Calculated properties

Task: estimate the r2SCAN+U result for Mn2TiO2F4 (#102).
Answer: unit cell volume (18 atoms) 220.3 Å³

Task: estimate the DFT (LDA) result for Cs2MgCdAs2 (#115).
Answer: unit cell volume 173.3 Å³ and number of atoms in the cell 6

Task: estimate the DFT-HSE06 result for TlAg2BiCl6 (#148).
Answer: unit cell volume (hexagonal axes) 974.3 Å³ and number of formula units Z 3

Q: What does PBE+D3(BJ) give for ZrMoTeO8 (#156)?
A: The unit cell volume (Z = 1) is 183.8 Å³.

Q: What does DFT-r2SCAN give for CaEu2(PO4)2 (#166)?
A: The unit cell volume (hexagonal axes) is 481.6 Å³ and the number of formula units Z is 3.

Q: What does DFT-r2SCAN give for gadolinium oxide (#12)?
A: The unit cell volume is 1732 Å³ and the number of atoms in the cell is 120.

Task: estimate the MACE-MPA-0 (machine-learned potential) result for Hf2ZrNbO8 (#65).
Answer: unit cell volume 307.2 Å³ and number of atoms in the cell 24

Q: What does DFT-PBEsol give for CsCl-type LiPd (Pm-3m)?
A: The unit cell volume is 25.39 Å³ and the number of atoms in the cell is 2.

Task: estimate the optB88-vdW result for NbOIBr2 (C2).
Answer: unit cell volume (20 atoms) 538.5 Å³ and volume per atom 26.92 Å³

Task: estimate the DFT (LDA) result for CsBr2F (P4/mmm).
Answer: unit cell volume (4 atoms) 121.8 Å³ and volume per atom 30.45 Å³

Q: What does DFT-PBEsol give for NiAs-type molybdenum mononitride (#194)?
A: The unit cell volume (Z = 2) is 39.02 Å³.

Task: estimate the DFT-PBEsol result for LiCuIn2TeSe3 (Cm).
Answer: unit cell volume (Z = 2) 418.8 Å³